Simulation summary

| formula | space group | case | theory | remark | onset of strong absorption (10 per μm) [eV] | reflectance at 589 nm [%] | refractive index at 589 nm | extinction coefficient at 589 nm | refractive index at 193 nm | extinction coefficient at 193 nm |
|---|---|---|---|---|---|---|---|---|---|---|
| HgPH3 | P21/m | - | r²SCAN | - | 2.674 | 18.95 | 2.542 | 0.000 | 1.333 | 0.923 |
| SnSSe | No. 26 | - | HSE06+D3(BJ) | - | 2.629 | 27.08 | 3.169 | 0.056 | 2.584 | 2.468 |
| zircon-type ScVO4 | I41/amd | -3.6% uniaxial strain along [001], other dimensions held | r²SCAN | - | 4.043 | 16.77 | 2.387 | 0.000 | 2.514 | 1.496 |
| ordered ThTlAuSe₀.₅S₂.₅ | No. 38 | - | HSE | - | 2.935 | 27.59 | 3.213 | 0.000 | 1.827 | 1.956 |
| ordered Ga₀.₆Al₀.₄P₀.₈Sb₀.₂ | No. 160 | (112̄0) biaxial strain, ε = -2.25% | LAK | - | 2.843 | 28.79 | 3.315 | 0.038 | 1.666 | 2.762 |
| Ba₃CdO₄ | No. 38 | with the lattice vectors of Ba₃PbO₄ | r²SCAN | - | 2.648 | 15.71 | 2.282 | 0.243 | 2.080 | 0.794 |
| ordered Ag₂SiTe₀.₅S₀.₅Se₂ | No. 8 | 1/1 superlattice | HSE | - | 2.773 | 23.53 | 2.883 | 0.062 | 2.143 | 1.577 |
| Sc2VAsO8 | Amm2 | +2.25% biaxial strain in the (001) plane | GW (G₀W₀@PBEsol) | - | 6.054 | 9.497 | 1.891 | 0.000 | 2.632 | 0.580 |
| Cs2AuRhF6 | Fm-3m | on the lattice of Cs2AgRhF6 | DD-r2SCANH | - | 4.481 | 8.703 | 1.837 | 0.000 | 0.982 | 0.538 |
| Cs₅AuO₂Te | No. 123 | uniaxially strained by -1.5% along [001] | ωB97X | - | 7.374 | 5.943 | 1.645 | 0.000 | 1.901 | 0.001 |
| Na3Ag3Bi2 | R-3m | - | HSE | - | 1.215 | 51.16 | 4.494 | 2.574 | 0.866 | 1.564 |
| VCoNiSi₃ | No. 160 | - | GGA-PBEsol | - | 1.113 | 52.35 | 4.689 | 2.645 | 1.691 | 2.702 |
| ordered LaMo₀.₅W₀.₅N₃ | No. 146 | with the lattice vectors of Lu₂MoWN₆ | r²SCAN | - | 1.870 | 43.98 | 4.601 | 1.217 | 2.134 | 1.348 |
| H8TiN2F6 | P-3m1 | at 3 GPa | DD-r2SCANH | - | 10.24 | 3.539 | 1.463 | 0.000 | 1.535 | 0.000 |
| CuC₂N₃ | No. 63 | +1.2% shear deformation between [001] and [100] | rev-vdW-DF2 | - | 2.616 | 19.25 | 2.563 | 0.000 | 1.503 | 1.272 |
| CuSiPS | R3m | - | PBE0 | - | 2.956 | 25.31 | 3.025 | 0.000 | 2.675 | 2.316 |
| TlAlPo₂ | No. 140 | biaxially strained by +4.5% in the (001) plane, cell otherwise fixed | GGA-PBEsol | - | 1.364 | 48.00 | 4.842 | 1.766 | 0.926 | 2.029 |
| Y2ScAlN4 | I-4m2 | - | AM05 | - | 1.419 | 29.29 | 3.154 | 0.766 | 2.469 | 1.440 |
| InLuGe2O7 | C2/m | - | HSE | - | 5.720 | 8.937 | 1.853 | 0.000 | 2.187 | 0.269 |
| ordered GaSb₀.₆As₀.₄ | No. 5 | - | HSEsol | - | 2.022 | 43.36 | 4.759 | 0.665 | 1.067 | 2.663 |
| NaZrPO₅ | No. 15 | (001) biaxial strain, ε = +2.4% | r²SCAN | - | 5.170 | 8.267 | 1.807 | 0.000 | 1.543 | 0.909 |
| YGa₃Al₂N₆ | No. 3 | - | GGA-PBEsol | doubtful: it relaxed to a cell whose proportions differ from the given one's by over 8% | 3.519 | 20.39 | 2.646 | 0.000 | 2.538 | 1.916 |
| CaBF₅ | No. 31 | - | HSE | - | 10.57 | 2.905 | 1.411 | 0.000 | 1.468 | 0.000 |
| GaNbF₈ | No. 65 | - | evGW0@r2SCAN | - | 9.438 | 3.713 | 1.477 | 0.000 | 1.558 | 0.000 |